Computed values

| crystal | space group | method | remark | result |
|---|---|---|---|---|
| lutetium chromium oxide (LuCrO₄) | I4₁/a | r2SCAN+U | - | volume of the conventional unit cell (24 atoms) 269.8 Å³ |
| LiO2Cl | P42/ncm | r2SCAN+D3(BJ) | - | volume of the conventional unit cell 216.6 Å³; number of atoms in the cell 16 |
| LiFePb2O6 | C2/c | r2SCAN | not the ground state | volume of the conventional unit cell (40 atoms) 529.2 Å³; volume per atom 13.23 Å³ |
| Al₂Bi₂Hf₃Pt₄Zr | C2 | r2SCAN | - | volume of the conventional unit cell 507.5 Å³; number of formula units Z 2 |
| lanthanum magnesium oxide (La₂MgO₄) | I4/m | r2SCAN+U | - | volume of the conventional unit cell (Z = 4) 478.8 Å³; volume per atom 17.10 Å³ |
| AsGaInSb | R3m | MACE-MPA-0 (machine-learned potential) | - | volume of the conventional unit cell (hexagonal axes) 362.1 Å³; number of formula units Z 3 |
| thorium gold bismuth arsenide (Th₄AuBi₂As) | P4/mmm | r2SCAN+rVV10 | - | volume of the conventional unit cell (Z = 1) 220.2 Å³ |
| Ca6MgCd3Al2 | I4mm | HSE03 | - | volume of the conventional unit cell (24 atoms) 676.0 Å³ |
| sodium barium cadmium phosphide (NaBaCdP) | P4/nmm | PET-OMat-S (machine-learned potential) | - | volume of the conventional unit cell 240.1 Å³; number of atoms in the cell 8; volume per atom 30.01 Å³ |
| Ca3YSc2Pt6 | C2 | r2SCAN | - | volume of the conventional unit cell 505.5 Å³; number of formula units Z 2 |
| FI₃ | Cmc2₁ | PET-MAD-S 1.6+D3(BJ) (machine-learned potential) | - | volume of the conventional unit cell 580.0 Å³; number of atoms in the cell 16 |
| CuO₄P | I4̄ | r2SCAN | - | volume of the conventional unit cell 142.2 Å³; number of formula units Z 2 |
| calcium yttrium telluride (Ca₃Y₄Te₉) | R3̄m | r2SCAN+rVV10 | - | volume of the conventional unit cell (hexagonal axes, 48 atoms) 1613 Å³ |
| scandium lead tantalum oxide (ScPb₂TaO₆) | Amm2 | TPSS | - | volume of the conventional unit cell (Z = 2) 276.6 Å³; volume per atom 13.83 Å³ |
| BrCaO₆Rh | P312 | r2SCAN | - | volume of the conventional unit cell (Z = 1) 111.5 Å³ |
| Ba3SrPb2O6 | P-3m1 | SevenNet-0 (machine-learned potential) | - | volume of the conventional unit cell 255.7 Å³; number of formula units Z 1; volume per atom 21.31 Å³ |